Simulation summary

When Mg₂TiVWN₅ in P6₃mc, no. 186 is calculated with DFT (r2SCAN), the unit cell volume (20 atoms) is 190.0 Å³.

We ran r2SCAN+rVV10 on Ga₃SiCN₃ in Pmn2₁, no. 31 and found that its unit-cell volume (16 atoms) is 176.5 Å³.

When NaCl-type GaSb is calculated with DFT (r2SCAN), the volume of the conventional unit cell (Z = 4) is 189.3 Å³.

When AgCuZnGeTe₄ in I4̄, no. 82 is calculated with DFT (r2SCAN), the volume of the conventional unit cell (Z = 2) is 460.8 Å³.